Calculated properties

cassiterite (SnO<sub>2</sub>), pair made of an interstitial H atom and an O vacancy
functional: HSE06 hybrid DFT
remark: the atom fills the vacancy
E<sub>b</sub> (positive if bound) for (V<sub>O</sub>–H<sub>i</sub>)<sup>•</sup> formed from V<sub>O</sub><sup>×</sup> + H<sub>i</sub><sup>•</sup>: 0.59 eV

Ag2MgSiSe3S [Cm]
functional: r2SCAN meta-GGA
highest polar longitudinal optical phonon frequency: 496 1/cm

fluorite-type Al<sub>2</sub>Au, (1 1 0) facet, a half layer of Al2Au termination above Al2Au
functional: r2SCAN meta-GGA
work function φ: 4.4 eV

AgHg2AlS4 [I-4]
functional: HSE06 hybrid DFT
calculated direct gap E<sub>g</sub>^dir: 1.50 eV

ZnMn3Nb2O9 [P3c1]
functional: r2SCAN+U shifted to the HSE06 gap
real part of the refractive index at 589 nm with the electric field perpendicular to c: 2.28
n (E ∥ c, λ = 589 nm): 2.16

Li<sub>6</sub>Mn<sub>5</sub>FeB<sub>6</sub>O<sub>18</sub> [#6]
functional: r2SCAN+U
EFG V<sub>zz</sub> (Fe): 17.4 ×10²¹ V/m²
EFG asymmetry (Fe): 0.51

Ag<sub>4</sub>MgBa<sub>5</sub> [#123]
functional: r2SCAN meta-GGA
remark: metallic, and in good metals electrons carry most of the heat
Pugh's ratio B/G: 1.98
compressional wave velocity: 2.70 km s⁻¹
transverse elastic wave velocity v<sub>t</sub>: 1.48 km s⁻¹
Debye-averaged speed of sound: 1.65 km s⁻¹
Debye temperature: 150 K
minimum lattice thermal conductivity: 0.29 W m⁻¹ K⁻¹

AlZn<sub>2</sub>LiSe<sub>4</sub> [#82], cell parameters taken from LiCd<sub>2</sub>AlSe<sub>4</sub>
functional: rSCAN
electron band mass: 0.18 m_0

AuNa<sub>2</sub>O<sub>2</sub> [#139]
functional: r2SCAN meta-GGA
mean atomic volume: 15 Å³ per atom

CuBC4N4 [P-43m]
functional: r2SCAN meta-GGA
Cu 3d orbital occupancy per atom: 9.6
barycentre of the filled part of the Cu 3d band referenced to the valence band edge E<sub>v</sub>: -0.57 eV
B 2p orbital occupancy per atom: 2.3
barycentre of the filled part of the B 2p band referenced to the valence band edge E<sub>v</sub>: -7.67 eV
C 2p orbital occupancy per atom: 2.3
barycentre of the filled part of the C 2p band referenced to the valence band edge E<sub>v</sub>: -4.76 eV

InCu<sub>2</sub>Eu<sub>2</sub> [#71]
functional: DFT (PBEsol)
remark: without LO-TO splitting
highest-frequency Γ mode without LO–TO splitting: 169 1/cm

Mo<sub>5</sub>Nb [#65]
functional: r2SCAN meta-GGA
44 component of the elastic stiffness tensor in Voigt notation: 92.3 GPa
55 component of the elastic stiffness tensor in Voigt notation: 156 GPa
66 component of the elastic stiffness tensor in Voigt notation: 92.9 GPa

Ca<sub>2</sub>Ba<sub>2</sub>Sb<sub>2</sub>S [#139]
functional: r2SCAN+rVV10
compression modulus: 39 GPa

GaAs(001) with a Sc<sub>3</sub>Si<sub>5</sub> overlayer
functional: r2SCAN with HSE06 band edges
remark: this method failed a lab check: a barrier's change between two contacts on one III–V crystal; this method failed a lab check: a barrier's change between two nitrides or other such compounds on Si or Ge
electron barrier height: 0.352 eV
hole barrier height: 0.874 eV

NbYSrBaO<sub>6</sub> [#82]
functional: DFT (PBEsol)
mean atomic volume: 14 Å³ per atom

SnCa<sub>5</sub> [#65]
functional: r2SCAN meta-GGA
average interband ε₂ between 800 and 2500 nm: 24